DFT (r2SCAN) gives rhombohedral Rb2SrCr3H12 (R-3m, No. 166) a cell volume V (hexagonal axes, 54 atoms) of 685.3 Å³.
DFT-LDA predicts that monoclinic In4S3Te3 (C2/m, No. 12) has a cell volume of 527.2 Å³, a number of formula units Z of 2 and a volume per atom of 26.36 Å³.